Simulation summary

WFe₄Ru in F-43m
functional: r2SCAN
net magnetization: 1.66 μB/atom

trirutile-type MgTa₂O₆, conduction-band electrons
functional: HSE06 + SOC
600 K Seebeck coefficient when doped to 1e+18 carriers per cubic centimeter: -728 μV K⁻¹
600 K Seebeck coefficient when doped to 1e+19 carriers per cubic centimeter: -530 μV K⁻¹
600 K Seebeck coefficient when doped to 1e+20 carriers per cubic centimeter: -332 μV K⁻¹
600 K Seebeck coefficient when doped to 1e+21 carriers per cubic centimeter: -135 μV K⁻¹

In2Ga3As2Sb3 in R3m, +1% biaxial strain in the (10-10) plane
functional: r2SCAN
lowest Γ-point phonon frequency excluding acoustic modes (imaginary reported as negative): 30.98 cm⁻¹

La₄O₄Se₃ in Amm2
functional: r2SCAN
effective mass of electrons: 0.30 m₀

La4PSeS2 in P2/m
functional: r2SCAN+rVV10
calculated energy band gap: 0.00 eV

Ca₃Au₂Ge₄ in C2/m
functional: r2SCAN
free-carrier plasma energy without interband screening: 3.39 eV
minimum Drude plasma frequency over polarization directions: 2.29 eV
energy of the lowest plasmon mode: 13.09 eV
solar absorptivity of the opaque material: 52 %
VLT (10 nm film): 31 %
energy width ΔE of the hyperbolic window: 0.00 eV

Tl2Sn2S3 in C2/c
functional: r2SCAN+rVV10
C46: 6.6 GPa

RhO(OH) in Pmn21
functional: r2SCAN
electron effective mass along the a axis: 1.7 m₀
m_e*[010]: 1.7 m₀
electron effective mass along the c axis: 2.1 m₀